When NbW2MoSe8 (Pmm2) is calculated with GFN1-xTB (tight binding), the cell volume V is 224.0 Å³ and the number of atoms in the cell is 12.
We ran optPBE-vdW on BeGeSb2 (I-42d) and found that its cell volume V is 421.5 Å³ and its number of atoms in the cell is 16.
When InAl3O6 (R3) is calculated with r2SCANh, the cell volume V (hexagonal axes) is 280.2 Å³ and the number of formula units Z is 3.
When Be2PoTe (I-42d) is calculated with r2SCAN meta-GGA, the cell volume V is 382.4 Å³ and the number of formula units Z is 4.
We ran HSE06 hybrid DFT on MgSrSb (I4/mmm) and found that its cell volume V is 354.9 Å³ and its number of atoms in the cell is 12.
We ran DFT (PBEsol) on Pt3La (Pm-3m) and found that its cell volume V (4 atoms) is 72.31 Å³.
When Sn2S3 (C2/m) is calculated with optPBE-vdW, the cell volume V (Z = 2) is 245.0 Å³.
When lithium chlorate (P1) is calculated with r2SCAN meta-GGA, the cell volume V (20 atoms) is 255.0 Å³ and the volume per atom is 12.75 Å³.
When Au3YSi2 (P6/mmm) is calculated with AM05, the cell volume V (Z = 1) is 109.3 Å³ and the volume per atom is 18.22 Å³.
When ZrB12H12 (C2/c) is calculated with r2SCAN meta-GGA, the cell volume V (Z = 4) is 960.0 Å³.
When Sc3Sb2S (Immm) is calculated with r2SCAN meta-GGA, the cell volume V is 274.1 Å³, the number of formula units Z is 2 and the volume per atom is 22.84 Å³.
We ran r2SCAN meta-GGA on Sc2CaF8 (I-42m) and found that its cell volume V (22 atoms) is 288.6 Å³ and its volume per atom is 13.12 Å³.